Simulation summary

BiMn2PtO8 [Cmmm]; r²SCAN+U; colour CIELAB (L*) 56; colour CIELAB (a*) -2; colour CIELAB (b*) -6; colour CIELAB (C*) 6
LaAg2Al [P63/mmc, No. 194]; r²SCAN; colour CIELAB (L*) 79; colour CIELAB (a*) -1; colour CIELAB (b*) 3; colour CIELAB (C*) 3
NbCuSi2 [P4/nmm, No. 129]; r²SCAN; colour CIELAB (L*) 78; colour CIELAB (a*) 0.00; colour CIELAB (b*) 2; colour CIELAB (C*) 2
LaNiCu4 [P-6m2]; r²SCAN; colour CIELAB (L*) 81; colour CIELAB (a*) 1; colour CIELAB (b*) 9; colour CIELAB (C*) 9